Computed values

CaFeSn2O6 (space group P42/nmc) by r2SCAN+U shifted to the HSE06 gap → calculated onset above band gap 1.77 eV, onset of direct absorption at 10 per μm 4.24 eV, direct absorption at 589 nm 0.078 per μm, efficiency of an ideal solar cell 0.5 μm thick by direct absorption 3.6 %
BaPtPb3 (space group I4mm) by DFT-LDA → formation energy -0.51 eV per atom